Calculated properties

compound  symmetry  method  result
CaPt2AuB  #99  DFT (r2SCAN)  cell volume V (Z = 1) 81.10 Å³
zinc telluride (ZnTe)  -  DFT (PBE)  cell volume V (Z = 4) 235.7 Å³